Q: What does HSE06 + SOC give for Cd0.625Mg0.375Te/MgTe on CdTe(001)?
A: The conduction band offset (MgTe relative to Cd0.625Mg0.375Te) is 0.671 eV, the valence band offset (Cd0.625Mg0.375Te relative to MgTe) is 0.432 eV, the calculated band gap Eg of Cd0.625Mg0.375Te is 1.831 eV and the calculated band gap Eg of MgTe is 2.935 eV.

Task: estimate the HSE06 + SOC result for the Zn0.0625Cd0.9375S0.75Se0.25/InP heterojunction, (110) orientation, at the in-plane lattice constant of InP (remark: this method failed a lab check: barrier for electrons).
Answer: conduction band offset (InP relative to Zn0.0625Cd0.9375S0.75Se0.25) 0.213 eV

Q: What does HSE06 + SOC give for the Ga0.25In0.75P/Ga0.125In0.875P heterojunction, (001) orientation, at the in-plane lattice constant of InP?
A: The conduction band offset (Ga0.125In0.875P relative to Ga0.25In0.75P) is -0.039 eV, the valence band offset (Ga0.25In0.75P relative to Ga0.125In0.875P) is 0.047 eV, the calculated band gap Eg of Ga0.25In0.75P is 1.337 eV and the calculated band gap Eg of Ga0.125In0.875P is 1.345 eV.

Q: What does a dielectric-dependent hybrid + SOC give for Na0.5Ag0.5Ta0.75Nb0.25O3/LaAlO3 on Na0.5Ag0.5Ta0.75Nb0.25O3(001) (remark: this method failed a lab check: barrier for electrons)?
A: The conduction band offset (LaAlO3 relative to Na0.5Ag0.5Ta0.75Nb0.25O3) is 1.751 eV.

Q: What does HSE06 + SOC give for GaN/Al0.1875Ga0.8125N on In0.0625Al0.9375N(0001)?
A: The conduction band offset (Al0.1875Ga0.8125N relative to GaN) is 0.216 eV, the calculated band gap Eg of GaN is 3.301 eV and the calculated band gap Eg of Al0.1875Ga0.8125N is 3.667 eV.

Q: What does HSE06 + SOC give for the InP0.6875As0.3125/Zn0.6875Hg0.3125Te heterojunction, (110) orientation, at the in-plane lattice constant of InAs (remark: this method failed a lab check: barrier for electrons)?
A: The conduction band offset (Zn0.6875Hg0.3125Te relative to InP0.6875As0.3125) is 0.874 eV.

Task: estimate the HSE06 + SOC result for the Ge/Ge0.15625Si0.84375 heterojunction, (001) orientation, at the in-plane lattice constant of Si0.15625Ge0.84375.
Answer: conduction band offset (Ge0.15625Si0.84375 relative to Ge) -0.620 eV, valence band offset (Ge relative to Ge0.15625Si0.84375) 0.525 eV, calculated band gap Eg of Ge 0.710 eV and calculated band gap Eg of Ge0.15625Si0.84375 0.615 eV

Q: What does HSE06 + SOC give for the MgTe/Cd0.9375Hg0.0625Te heterojunction, (001) orientation, at the in-plane lattice constant of Cd0.9375Hg0.0625Te?
A: The conduction band offset (Cd0.9375Hg0.0625Te relative to MgTe) is -1.111 eV, the valence band offset (MgTe relative to Cd0.9375Hg0.0625Te) is -0.690 eV, the calculated band gap Eg of MgTe is 2.935 eV and the calculated band gap Eg of Cd0.9375Hg0.0625Te is 1.134 eV.

Q: What does HSE06 + SOC give for Hg0.625Mg0.375Te/CdTe on CdTe(110)?
A: The conduction band offset (CdTe relative to Hg0.625Mg0.375Te) is 0.416 eV, the valence band offset (Hg0.625Mg0.375Te relative to CdTe) is 0.089 eV, the calculated band gap Eg of Hg0.625Mg0.375Te is 0.762 eV and the calculated band gap Eg of CdTe is 1.266 eV.

Q: What does HSE06 + SOC give for the ZnTe/MgS heterojunction, (110) orientation, at the in-plane lattice constant of Zn0.575Cd0.425Se?
A: The conduction band offset (MgS relative to ZnTe) is -0.326 eV, the valence band offset (ZnTe relative to MgS) is 2.56 eV, the calculated band gap Eg of ZnTe is 1.81 eV and the calculated band gap Eg of MgS is 4.05 eV.

Task: estimate the HSE06 + SOC result for the Ga0.4375Al0.5625As/AlP0.625As0.375 heterojunction, (001) orientation, at the in-plane lattice constant of GaAs.
Answer: conduction band offset (AlP0.625As0.375 relative to Ga0.4375Al0.5625As) -0.522 eV, valence band offset (Ga0.4375Al0.5625As relative to AlP0.625As0.375) 0.461 eV, calculated band gap Eg of Ga0.4375Al0.5625As 1.956 eV and calculated band gap Eg of AlP0.625As0.375 1.895 eV

Task: estimate the HSE06 + SOC result for In0.1875Al0.8125As/GaSb on In0.625Al0.375As(001).
Answer: conduction band offset (GaSb relative to In0.1875Al0.8125As) 0.155 eV, valence band offset (In0.1875Al0.8125As relative to GaSb) -1.15 eV, calculated band gap Eg of In0.1875Al0.8125As 1.68 eV and calculated band gap Eg of GaSb 0.688 eV

Task: estimate the HSE06 + SOC result for In0.25Ga0.75As0.6875Sb0.3125/InP on InP(001).
Answer: conduction band offset (InP relative to In0.25Ga0.75As0.6875Sb0.3125) 0.0877 eV, valence band offset (In0.25Ga0.75As0.6875Sb0.3125 relative to InP) 0.747 eV, calculated band gap Eg of In0.25Ga0.75As0.6875Sb0.3125 0.550 eV and calculated band gap Eg of InP 1.38 eV

Q: What does HSE06 + SOC give for the Hg0.125Zn0.8125Mg0.0625Te/Ga0.5Al0.5Sb heterojunction, (110) orientation, at the in-plane lattice constant of GaSb (remark: this method failed a lab check: barrier for electrons)?
A: The conduction band offset (Ga0.5Al0.5Sb relative to Hg0.125Zn0.8125Mg0.0625Te) is 0.0220 eV.

Task: estimate the HSE06 + SOC result for the GaP/In0.125Al0.5625Ga0.3125P heterojunction, (001) orientation, at the in-plane lattice constant of GaP.
Answer: conduction band offset (In0.125Al0.5625Ga0.3125P relative to GaP) -0.354 eV, valence band offset (GaP relative to In0.125Al0.5625Ga0.3125P) 0.247 eV, calculated band gap Eg of GaP 2.218 eV and calculated band gap Eg of In0.125Al0.5625Ga0.3125P 2.111 eV

Task: estimate the HSE06 + SOC result for the InAs/GaSb0.9375P0.0625 heterojunction, (001) orientation, at the in-plane lattice constant of InAs.
Answer: conduction band offset (GaSb0.9375P0.0625 relative to InAs) 0.829 eV, valence band offset (InAs relative to GaSb0.9375P0.0625) -0.550 eV, calculated band gap Eg of InAs 0.300 eV and calculated band gap Eg of GaSb0.9375P0.0625 0.579 eV

Task: estimate the a dielectric-dependent hybrid + SOC result for BaTiO3/PbTiO3 on BaTiO3(001) (remark: this method failed a lab check: barrier for electrons).
Answer: conduction band offset (PbTiO3 relative to BaTiO3) 0.078 eV

Task: estimate the HSE06 + SOC result for the In0.75Ga0.25As0.5625P0.4375/Al0.25In0.75P heterojunction, (110) orientation, at the in-plane lattice constant of GaAs0.5625Sb0.4375.
Answer: conduction band offset (Al0.25In0.75P relative to In0.75Ga0.25As0.5625P0.4375) 0.444 eV, valence band offset (In0.75Ga0.25As0.5625P0.4375 relative to Al0.25In0.75P) 0.411 eV, calculated band gap Eg of In0.75Ga0.25As0.5625P0.4375 0.917 eV and calculated band gap Eg of Al0.25In0.75P 1.772 eV

Q: What does HSE06 + SOC give for the Ga0.5In0.5P/In0.5Al0.0625Ga0.4375As0.1875P0.8125 heterojunction, (001) orientation, at the in-plane lattice constant of GaAs?
A: The conduction band offset (In0.5Al0.0625Ga0.4375As0.1875P0.8125 relative to Ga0.5In0.5P) is -0.0674 eV, the valence band offset (Ga0.5In0.5P relative to In0.5Al0.0625Ga0.4375As0.1875P0.8125) is -0.107 eV, the calculated band gap Eg of Ga0.5In0.5P is 1.94 eV and the calculated band gap Eg of In0.5Al0.0625Ga0.4375As0.1875P0.8125 is 1.77 eV.

Task: estimate the a dielectric-dependent hybrid + SOC result for the PbTi0.75Hf0.25O3/Y0.5Bi0.5Al0.25Lu0.75O3 heterojunction, (001) orientation, at the in-plane lattice constant of SrTiO3 (remark: this method failed a lab check: barrier for electrons).
Answer: conduction band offset (Y0.5Bi0.5Al0.25Lu0.75O3 relative to PbTi0.75Hf0.25O3) 1.744 eV

Q: What does HSE06 + SOC give for Zn0.8125Mg0.1875Se/GaAs on GaAs(110) (remark: this method failed a lab check: barrier for electrons)?
A: The conduction band offset (GaAs relative to Zn0.8125Mg0.1875Se) is -0.106 eV.

Task: estimate the HSE06 + SOC result for the Ga0.5625Al0.4375Sb/In0.25Al0.375Ga0.375As0.0625Sb0.9375 heterojunction, (001) orientation, at the in-plane lattice constant of InAs0.5625Sb0.4375.
Answer: conduction band offset (In0.25Al0.375Ga0.375As0.0625Sb0.9375 relative to Ga0.5625Al0.4375Sb) -0.150 eV, valence band offset (Ga0.5625Al0.4375Sb relative to In0.25Al0.375Ga0.375As0.0625Sb0.9375) 0.030 eV, calculated band gap Eg of Ga0.5625Al0.4375Sb 0.824 eV and calculated band gap Eg of In0.25Al0.375Ga0.375As0.0625Sb0.9375 0.704 eV

Task: estimate the a dielectric-dependent hybrid + SOC result for the β-Al0.25In0.25Ga1.5O3/β-Ga1.75Al0.25O3 heterojunction, (010) orientation, at the in-plane lattice constant of β-Ga2O3.
Answer: conduction band offset (β-Ga1.75Al0.25O3 relative to β-Al0.25In0.25Ga1.5O3) 0.233 eV, calculated band gap Eg of β-Al0.25In0.25Ga1.5O3 5.016 eV and calculated band gap Eg of β-Ga1.75Al0.25O3 5.240 eV

Q: What does a dielectric-dependent hybrid + SOC give for the β-Al0.25In0.25Ga1.5O3/β-Ga1.75Al0.25O3 heterojunction, (−201) orientation, at the in-plane lattice constant of β-Al0.25In0.25Ga1.5O3?
A: The conduction band offset (β-Ga1.75Al0.25O3 relative to β-Al0.25In0.25Ga1.5O3) is 0.00870 eV, the calculated band gap Eg of β-Al0.25In0.25Ga1.5O3 is 4.95 eV and the calculated band gap Eg of β-Ga1.75Al0.25O3 is 5.05 eV.